Within DFT-r2SCAN, SnCd3 (Pm-3m, no. 221) is found to have a unit cell volume of 93.52 Å³ and a number of formula units Z of 1. Within vdW-DF2, RbKPdBr2Cl2 (P2/m) is found to have a unit cell volume (Z = 1) of 237.5 Å³. Within DFT-r2SCAN, Cu5PdY6 (Cmmm, no. 65) is found to have a unit cell volume (Z = 2) of 501.6 Å³ and a volume per atom of 20.90 Å³. SnGeSSe (Pm) was studied in rev-vdW-DF2, where its unit cell volume equals 192.5 Å³ and its number of formula units Z equals 2. Within DFT-r2SCAN, MnAg2 (P4/nmm) (remark: not the ground state) is found to have a unit cell volume of 99.82 Å³, a number of atoms in the cell of 6 and a volume per atom of 16.64 Å³. CdSiSbAs (I2_12_12_1, no. 24) was studied in DFT-HSE06, where its unit cell volume (Z = 4) equals 431.5 Å³ and its volume per atom equals 26.97 Å³. B2 ruthenium monoaluminide was studied in DFT (LDA), where its unit cell volume equals 25.87 Å³ and its number of atoms in the cell equals 2. La2NbO4 (Ama2) was studied in DFT-r2SCAN, where its unit cell volume (56 atoms) equals 879.2 Å³. WReSTe3 (P3m1) was studied in optB88-vdW, where its unit cell volume equals 149.6 Å³ and its number of atoms in the cell equals 6. Within DFT-PBEsol, Ba3Sc2ZrS5O4 (P1) is found to have a unit cell volume of 300.6 Å³, a number of formula units Z of 1 and a volume per atom of 20.04 Å³. Within DFT-r2SCAN, BaPdO5As (C2/c, no. 15) is found to have a unit cell volume of 492.8 Å³, a number of formula units Z of 4 and a volume per atom of 15.40 Å³. In3GaAlP5 (Cm) was studied in rev-vdW-DF2, where its unit cell volume equals 479.7 Å³ and its number of formula units Z equals 2. Sb2S2Te (R-3m) was studied in PET-OMAD-S+D3(BJ) (machine-learned potential), where its unit cell volume (hexagonal axes, 15 atoms) equals 369.6 Å³. Within PET-OMat-S (machine-learned potential), MoWTl2O8 (Immm) is found to have a unit cell volume of 329.2 Å³ and a number of formula units Z of 2. CaCs2Te2 (Ibam, no. 72) was studied in DFT (LDA), where its unit cell volume equals 915.3 Å³ and its number of atoms in the cell equals 20. Within PET-OMat-S (machine-learned potential), ZrRuN2 (C2/m, no. 12) is found to have a unit cell volume of 257.3 Å³, a number of formula units Z of 6 and a volume per atom of 10.72 Å³.